Simulation summary

Formula; Symmetry; Functional; Remark; Bulk over shear modulus; Longitudinal sound speed [km/s]; Transverse sound speed [km/s]; Mean sound speed [km/s]; Debye temperature [K]; Minimum lattice thermal conductivity [W/(m K)]
CrNi2Se4; Imma, #74; r2SCAN meta-GGA; metallic, and in good metals electrons carry most of the heat; 2.25; 4.36; 2.30; 2.57; 289; 0.71
TmZrSb; I4/mmm; r2SCAN meta-GGA; metallic, and in good metals electrons carry most of the heat; 1.92; 4.05; 2.25; 2.50; 256; 0.56
SnV3O9; Cc; r2SCAN+U; -; 1.56; 4.76; 2.80; 3.10; 365; 0.90
GdNi3; R-3m, #166; r2SCAN meta-GGA; metallic, and in good metals electrons carry most of the heat; 2.37; 4.73; 2.46; 2.75; 338; 0.91
BaLaSn2; Cmcm, #63; r2SCAN meta-GGA; metallic, and in good metals electrons carry most of the heat; 1.53; 3.55; 2.09; 2.32; 209; 0.39
Ru2Ti3; P4/mmm, #123; r2SCAN meta-GGA; metallic, and in good metals electrons carry most of the heat; 1.95; 6.46; 3.57; 3.97; 480; 1.2
La3Sc5; Cmmm, #65; r2SCAN meta-GGA; metallic, and in good metals electrons carry most of the heat; 1.73; 3.88; 2.22; 2.46; 239; 0.49
matteuccite (NaHSO4·H2O); -; r2SCAN meta-GGA; -; 2.07; 4.66; 2.53; 2.82; 381; 1.1
GaIr2La2; Immm, #71; r2SCAN meta-GGA; metallic, and in good metals electrons carry most of the heat; 4.11; 3.61; 1.55; 1.75; 185; 0.47
KCrOsO6; P312; r2SCAN meta-GGA; -; 2.19; 4.38; 2.34; 2.61; 317; 0.84
TiMoMn4; F-43m; r2SCAN meta-GGA; metallic, and in good metals electrons carry most of the heat; 1.24; 5.43; 3.39; 3.73; 461; 1.2
Ca2MgAs2; Cmc21; r2SCAN+rVV10; -; 1.52; 5.18; 3.07; 3.40; 346; 0.74